AgZn2GaSe4 in I-42m was studied in r2SCANh, where its electronic dielectric constant equals 6.55, its frequency of the lowest Γ-point optical mode equals 47 cm-1 and its highest zone-centre vibrational frequency including the LO shift equals 274 cm-1.

ordered Cs1.5Na0.5Se in Ibam was studied in r2SCAN+rVV10 shifted to the HSE06 gap, where its direct absorption onset at α = 1 μm⁻¹ equals 3.04 eV, its calculated onset energy in excess of the band gap E_g equals 0.26 eV, its direct absorption onset at α = 10 μm⁻¹ equals 3.73 eV, its 589 nm absorption coefficient due to k-conserving transitions equals 0.00 per μm and its ideal solar cell efficiency for a 0.5 μm thick absorber with direct absorption only equals 3.8 %.

Ag4TeO5 in C2/c was studied in r²SCAN, where its electron DOS effective mass equals 0.58 m_e, its CB effective density of states at 300 K equals 1.1e+19 cm⁻³, its E_CB2 − E_CB1 equals 1.15 eV, its hole mass equals 6.3 m_e, its m_dh* equals 11 m_e and its N_v at 300 K equals 8.6e+20 cm⁻³.

alpha-LiNH2 in I-4 was studied in GW (G0W0@r2SCAN), where its calculated smallest direct gap equals 6.82 eV, its spectral weight of the quasiparticle peak at the VBM equals 0.80 and its CBM quasiparticle weight Z equals 0.85.

Within r²SCAN, Rh2Zn11 in I-43m is found to have a Rh 4d PDOS per atom integrated over occupied states of 8.9, a rhodium 4d band centre (filled states only, Fermi level at zero) of -2.46 eV, a Zn 3d PDOS per atom integrated over occupied states of 10 and a zinc 3d band centre (filled states only, Fermi level at zero) of -7.50 eV.

Within r²SCAN, CrPt9Al2 in P4/mmm is found to have a logarithmic volume derivative of the magnetic moment of 0.86 and a bulk modulus (K) of 243 GPa.

Within r2SCAN+rVV10, P-6m2 LiPd(10-11) on P-1 In4Sn3O12(001) is found to have a shortest interfacial contact distance of 1.82 Å and an interface dipole barrier of -1.59 eV.

R-3m PdCoO2(0001)/Fd-3m MgCu2(111) was studied in r2SCAN+rVV10, where its W_sep equals 4.55 J/m^2, its shortest interfacial contact distance equals 2.50 Å and its work function of the film minus that of the substrate equals -0.0434 eV.

Within r²SCAN, Rb4MgCdPb2 in C2/m (remark: without LO-TO splitting) is found to have a highest Γ-point phonon frequency of 269 cm-1.

Within r²SCAN, Ba2MgAg3 in Fmmm is found to have a magnesium electric field gradient (V_zz) of 1.63 ×10²¹ V/m², an asymmetry parameter of the electric field gradient at Mg of 0.04, a Mg NQCC (absolute value) of 7.85 MHz and a maximum magnesium nuclear quadrupole resonance (NQR) frequency of 2.35 MHz.

Within r2SCAN+U, Cu3Mg2TaO6 in P6_3/mcm is found to have a formation energy of -2.19 eV atom⁻¹.

Sc4Pd2AuGa in R-3m was studied in r²SCAN, where its palladium electric field gradient (V_zz) equals 0.40 ×10²¹ V/m², its asymmetry parameter of the electric field gradient at Pd equals 0.00, its Pd NQCC (absolute value) equals 6.35 MHz, its maximum palladium nuclear quadrupole resonance (NQR) frequency equals 1.91 MHz, its gallium electric field gradient (V_zz) equals -1.51 ×10²¹ V/m² and its asymmetry parameter of the electric field gradient at Ga equals 0.00.

Within r2SCAN+U+rVV10, FeWCl6 in Cm (remark: the magnetic order is undecided) is found to have a highest magnetic moment on any atom of 3.97 μ_B and a volume magnetization μ_0M of 0.00 T.

Within PBEsol+SOC, TaGa3 in I4/mmm is found to have a highest phonon energy ħω_max of 30 meV.

calcium titanium sulfide (CaTiS3) in P1 was studied in r²SCAN, where its CBM effective mass equals 1.20 m_e.

Within r²SCAN, BaCu2Ga in R-3m is found to have a Ga 4p PDOS per atom integrated over occupied states of 3.2 and a gallium 4p band centre (filled states only, Fermi level at zero) of -2.37 eV.

SrLa3V4O12 in Pm was studied in r²SCAN, where its total magnetic moment per atom equals 0.00 μB/atom.

ScZrIrPd in F-43m was studied in r²SCAN, where its calculated band gap including spin-orbit coupling equals 0.00 eV.

Mn2Ir2Ni5 in C2/m was studied in r²SCAN, where its average distance between Ir and its 12 nearest neighbours equals 2.599 Å.

Within r²SCAN, C on O's site in monoclinic ZrO2 in P21/c is found to have a metastable triple donor level (+2/+3) above E_v of 2.27 eV, a metastable double donor level (+1/+2) above E_v of 2.08 eV, a metastable donor level (0/+1) above E_v of 2.45 eV, a metastable acceptor level (-1/0) above E_v of 2.12 eV and a metastable double acceptor level (-2/-1) above E_v of 2.10 eV.

Within HSE, the Cl_O defect in Sr2Al6O11 in Pnnm (4g site at (0.06, 0.3, 0)) (remark: further charges may be stable) is found to have a transition level (-1/+1) above E_v of 4.87 eV and a transition level (-1/+1) below E_c of 1.08 eV.

Within r2SCAN+DMFT at 600 K with no U on the anions and a fixed double counting, copper metaborate (CuB2O4) in I-4 (double counting: fixed, bands: r2scan, kelvin: 600) is found to have a minimum of the magnetic-ion character at the VBM and at the CBM (DMFT, 0 if gapless or if the gap is set by a wide band) of 24 %.

Within r²SCAN, BaPt2SnSb in P4/nmm is found to have a CIE L* of 78, an a* coordinate in CIELAB color space of -4, a yellowness (b*) of 20 and a C*_ab of 20.

Within r²SCAN, KSbF6 in Ia-3 is found to have a hull distance of 0.0 meV atom⁻¹, an atomisation energy per atom of 3.86 eV atom⁻¹, a mass density of 3.49 g/cm^3 and a formation enthalpy with spin-orbit coupling of -2.770 eV atom⁻¹. When it is measured, the density is 3.457 g/cm³ (cubic).

The Pb_Ga defect in KGaPo2 in I4/mcm (sublattice concentration 1/8) was studied in r²SCAN (remark: doubtful), where its net μ_spin per cell equals 0.500 μ_B and its maximum site-projected spin moment equals 0.051 μ_B.

Within r2SCAN+rVV10 shifted to the HSE06 gap, Rb2Dy2US6 in C2/m (remark: 4f levels left out) is found to have a calculated onset energy in excess of the band gap E_g of 0.04 eV, a direct absorption onset at α = 10 μm⁻¹ of 4.51 eV, a 589 nm absorption coefficient due to k-conserving transitions of 0.00 per μm and an ideal solar cell efficiency for a 0.5 μm thick absorber with direct absorption only of 3.7 %.

Within r2SCAN with HSE06 band edges, the N_O defect in PdB2O4 in I-42d (Wyckoff position 16e at (0.07, 0.66, 0.25)) is found to have a donor level (0/+1) above E_v of 0.43 eV, a donor level (0/+1) below E_c of 2.49 eV, an acceptor level (-1/0) above E_v of 2.30 eV and an acceptor level (-1/0) below E_c of 0.62 eV.

CuGe2SbTe4 in R3m was studied in r²SCAN, where its formation energy equals -0.02 eV atom⁻¹.

Within r²SCAN, Fe3VSe4 in P-4 is found to have an elastic stiffness C16 of -1.2 GPa.

Y2GaSbO7 in Imma (at 300 K) was studied in r²SCAN, where its force from third-order IFCs as % of that from second-order IFCs at classical thermal displacements equals 14, its % of heat-carrying phonon scattering from 4ph processes equals 12 and its percentage contribution of tunneling to thermal conductivity equals 20.

Within r2SCAN+U, NaCu3F7 in C2/c is found to have a hull distance of 4 meV atom⁻¹ and a mass density of 4.42 g/cm^3.

BaSrGa2Al2 in P4mm was studied in r²SCAN, where its mean atoms-in-molecules (AIM) charge on Ba equals 1.08 e, its mean atoms-in-molecules (AIM) charge on Sr equals 1.27 e, its mean atoms-in-molecules (AIM) charge on Ga equals -1.63 e and its mean atoms-in-molecules (AIM) charge on Al equals 0.46 e.